First-principles data

Calculations on monoclinic ZnBa2AsSb in P21/m with HSE06 hybrid DFT yield a ΔHf of -1.04 eV/atom.
With r2SCAN meta-GGA, we obtain for tetragonal IrSr2C in I-42d an electric field gradient Vzz at Sr of -15.9 ×10²¹ V/m², a Sr-site field-gradient asymmetry parameter of 0.17, an absolute value of the nuclear quadrupole coupling constant of strontium of 117 MHz, a maximum strontium nuclear quadrupole resonance (NQR) frequency of 19.5 MHz, an electric field gradient Vzz at C of -5.74 ×10²¹ V/m² and a C-site field-gradient asymmetry parameter of 0.00.
In the lab, SrS (Fm-3m) shows a zone-centre TO phonon of 194 cm⁻¹ (NaCl type). Calculations on NaCl-type SrS with revPBE+D3 (remark: without LO-TO splitting) yield a highest Γ-point phonon frequency of 190 cm-1.
With HSE06 hybrid DFT, we obtain for tetragonal Na2SbF6 in P42/mnm a calculated smallest direct gap of 1.46 eV and a calculated fundamental gap including spin–orbit effects of 1.40 eV.